Simulation summary

compound & symmetry & case & theory & remark & result \\
\hline
tetragonal CsAuCl3 perovskite & I4/mmm & - & r²SCAN+rVV10 & - & first-order pressure coefficient of the electronic gap -240 meV/GPa; computed dE_g/d ln V 4.96 eV; computed a_V (lowest direct gap) 4.57 eV; bulk modulus (K) 20.6 GPa \\
AgCu3S2 & Ibam & - & r²SCAN & - & formation energy relative to the convex hull 92 meV atom⁻¹; cohesion energy 3.54 eV/atom; crystal density 5.28 g/cm³ \\
F15 In1 Zr3 & R-3c & - & r²SCAN & - & vibrational Helmholtz free energy at 50 K 55 meV atom⁻¹; vibrational Helmholtz free energy at 100 K 53 meV atom⁻¹; vibrational Helmholtz free energy at 200 K 43 meV atom⁻¹; vibrational Helmholtz free energy at 298 K 24 meV atom⁻¹; vibrational Helmholtz free energy at 600 K -72 meV atom⁻¹; vibrational Helmholtz free energy at 1000 K -257 meV atom⁻¹ \\
orthorhombic P2O5(100) covered by tetragonal BaNb7O9(001) & - & - & r²SCAN+rVV10 with HSE06 band edges & this method failed a lab check: a barrier's change between two metals on one substrate & electron Schottky barrier 1.94 eV; hole Schottky barrier 5.66 eV \\
Ir1 Pt3 Sc4 & Pmmm & - & r²SCAN & - & average Bader charge of Sc 1.67 e; average Bader charge of Ir -1.74 e; average Bader charge of Pt -1.65 e \\
Au2 Be1 Si1 Te4 & I-4 & - & r²SCAN & - & directionally averaged hole effective mass (harmonic mean) 0.147 m_0 \\
In1 Pr2 Pt2 & P4/mbm & - & r²SCAN & - & real part of the dielectric function at 633 nm -1.4; absorptive part ε_2 of the complex permittivity for 633 nm light 17 \\
V6FeIr & Amm2 & - & r²SCAN & - & net magnetic moment μ 0.09 μ_B/atom \\
Br1 Cl4 Li5 & C2/m & - & r²SCAN & - & electron effective mass 0.46 m_0 \\
B2 Cd1 O6 Yb2 & C2/m & - & r²SCAN & - & imaginary part of the interband dielectric function at 3 eV 0.93; imaginary part of the interband dielectric function at 5 eV 0.86 \\
ilmenite LiNbO3 & - & sheared by +1.5% between the [1-100] and [11-20] axes & HSE06 & - & frequency of the lowest Γ-point optical mode (negative values denote imaginary frequencies) 162.1 cm^-1 \\
CrFeRh2 & Pmmm & - & r²SCAN & - & second-order elastic constant C44 164 GPa; second-order elastic constant C55 88.2 GPa; second-order elastic constant C66 160 GPa \\